Calculations on La₆CBi₂ in Fm3̄m with r2SCAN+rVV10 yield a ηQ(La) of 0.00, an electric field gradient Vzz at C of 0.00 ×10²¹ V/m² and an electric field gradient Vzz at Bi of 0.00 ×10²¹ V/m².
Calculations on AgHgCl in Pmn2₁ with r2SCAN+rVV10 yield a ηQ(Ag) of 0.76, an electric field gradient Vzz at Cl of 6.43 ×10²¹ V/m², a ηQ(Cl) of 0.13, a magnitude of the Cl quadrupole coupling constant of 12.7 MHz and a highest pure quadrupole resonance frequency of chlorine of 6.37 MHz.